Calculated properties

Crystal; Symmetry; Case; Functional; Remark; Result
MoO₂(101) (P4₂/mnm) grown on Pb₂O₃(102̄) (P2₁/c); -; -; r²SCAN+rVV10; -; "minimum atom–atom distance between film and substrate 1.70 Å; interfacial dipole shift -0.643 eV"
triclinic AgSn₈W₇O₃₂ (100) surface; P1; -; DFT (r2SCAN); -; γ_surf 0.32 J/m^2
rhombohedral Li₄TaNb₃O₁₂; R3; point defect Tm_Li, site 3a at 0 0 0.5; hybrid DFT (HSE06); further charges may be stable; emission FWHM at 300 K for hole capture in charge state +1 0.55 eV
tetragonal Y₅SiSe₄; I4/m; -; DFT (r2SCAN); -; "mean atoms-in-molecules (AIM) charge on Y 1.72 e; mean atoms-in-molecules (AIM) charge on Si -2.28 e; mean atoms-in-molecules (AIM) charge on Se -1.58 e"